First-principles data

When Dy3TiBi5 (Pbcm) is calculated with r2SCAN+rVV10, the cell volume (36 atoms) is 1030 Å³. When rhombohedral Ag (R-3m, rhombohedral) is calculated with r2SCAN, the conventional cell volume (hexagonal axes, 9 atoms) is 156.1 Å³ and the volume per atom is 17.35 Å³. When Sc3BSe6 (P31m) is calculated with r2SCAN+rVV10, the unit cell volume is 226.2 Å³, the number of atoms in the cell is 10 and the volume per atom is 22.62 Å³. We ran PBEsol on tetragonal ordered Ba0.5Sr0.5PbO3 (P4/mmm, tetragonal) and found that its cell volume (10 atoms) is 153.5 Å³. When cubic Zn8TeSe7 (F-43m, cubic) is calculated with HSE06, the unit cell volume is 1528 Å³ and the number of formula units Z is 4. When orthorhombic SmPtGa4 (Cmcm, orthorhombic) is calculated with r2SCAN, the unit cell volume is 443.8 Å³ and the number of atoms in the cell is 24. When monoclinic Mg3Hf5ZrN3 (Cm, monoclinic) is calculated with HISS, the volume of the conventional unit cell (Z = 2) is 414.0 Å³ and the volume per atom is 17.25 Å³. When CrB-type ScSi is calculated with r2SCAN, the unit-cell volume is 144.7 Å³, the number of atoms in the cell is 8 and the volume per atom is 18.08 Å³.